Calculated properties

Within PET-MAD corrected by r²SCAN, by thermodynamic integration, B2 PdIn is found to have a melting temperature from a DFT-corrected interatomic potential of 1157 K, an enthalpy of fusion from a DFT-corrected potential of 27.2 kJ/mol and a volume change on fusion from a machine-learning potential with DFT corrections of 9.0 %. When PdIn (Pm-3m) is measured, the melting point is 1285 °C (CsCl type).